Calculated properties

Within r2SCAN, Ag2NbVS4 (silver niobium vanadium sulfide) (P-6m2, #187) is found to have a bulk modulus K of 84 GPa. Within r2SCAN, Rh2HfAl intermetallic (I4/mmm, #139) is found to have a bulk modulus K of 205 GPa. Within r2SCAN+rVV10, C6H3N2SBr (P-1, #2) is found to have a bulk modulus K of 12 GPa. BeCdSn2As4 (beryllium cadmium tin arsenide) (I-4, #82) was studied in PBEsol, where its bulk modulus K equals 60 GPa. strontium hexahydroxocuprate(II) (P2_1/c, #14) was studied in r2SCAN, where its bulk modulus K equals 64 GPa. Within r2SCAN+rVV10, LiSn4Se5 (lithium tin selenide) (I4/m, #87) is found to have a bulk modulus K of 53 GPa. Ca2MgSi2 (calcium magnesium silicide) (P4/mbm, #127) was studied in r2SCAN, where its bulk modulus K equals 52 GPa. ScNi5 intermetallic (F-43m, #216) was studied in r2SCAN, where its bulk modulus K equals 175 GPa. Within r2SCAN, Ag6O8SSi (I4_1/amd, #141) is found to have a bulk modulus K of 86 GPa. Ti5NbC5 (titanium niobium carbide) (C2/m, #12) was studied in r2SCAN, where its bulk modulus K equals 235 GPa. Fe(C2H2N9)2·4H2O (P2_1/c, #14) was studied in r2SCAN+rVV10, where its bulk modulus K equals 31 GPa. Within r2SCAN+U+rVV10, vanadium tribromide (P-1, #2) is found to have a bulk modulus K of 19 GPa. As3In5PSb (Imm2, #44) was studied in PET-MAD-S 1.6+D3(BJ) (machine-learned potential), where its bulk modulus K equals 56 GPa. SnVO4 (tin vanadium oxide) (P-42_1m, #113) was studied in r2SCAN+U, where its bulk modulus K equals 233 GPa. titanium tritelluride (P4/mmm, #123) (at the lattice parameters of SnTe3) was studied in PBEsol, where its bulk modulus K equals 33 GPa. AcCo2Si2 (actinium cobalt silicide) (P2_1/c, #14) was studied in r2SCAN, where its bulk modulus K equals 123 GPa. Ba3Pd4In2 intermetallic (C2/m, #12) was studied in r2SCAN, where its bulk modulus K equals 49 GPa. Lu4O (Pm-3m) was studied in LDA, where its bulk modulus K equals 84 GPa. Na4ThW4O16 (sodium thorium tungsten oxide) (I4_1/a, #88) was studied in r2SCAN, where its bulk modulus K equals 46 GPa. Within r2SCAN, SrLa2ZnO5 (I4/mcm) is found to have a bulk modulus K of 113 GPa. ZrSe2Cl2 (C2/m) was studied in r2SCAN+rVV10, where its bulk modulus K equals 27 GPa. Within r2SCAN+U, V2W2O11 (P-1) is found to have a bulk modulus K of 86 GPa. Zr4AlN2 (zirconium aluminum nitride) (Cmcm, #63) was studied in r2SCAN, where its bulk modulus K equals 168 GPa. PdGa2S4 (palladium gallium sulfide) (P2/c, #13) was studied in r2SCAN, where its bulk modulus K equals 30 GPa.